formula, space group, theory, result
As2 Ga6 P3 Sb1, "Pmm2, No. 25", PET-MAD-S 1.6 (machine-learned potential), conventional cell volume 268.8 Å³; number of formula units Z 1
ZnCdSi2As4, I-4, r2SCANh, unit cell volume (16 atoms) 360.8 Å³
Al1 Si2 Th1, "P-3m1, No. 164", r2SCAN, cell volume 166.8 Å³; number of atoms in the cell 8
Li2 S3, "Cmcm, No. 63", r2SCAN+rVV10, volume of the unit cell 420.2 Å³; number of formula units Z 4